Ba₂Te₃Se₃ [Cm, No. 8] by r²SCAN -> unit cell volume 511.0 Å³, number of formula units Z 2
CsMn₄NCl₆ [F-43m, No. 216] by r²SCAN+U+rVV10 -> unit cell volume 1172 Å³, number of atoms in the cell 48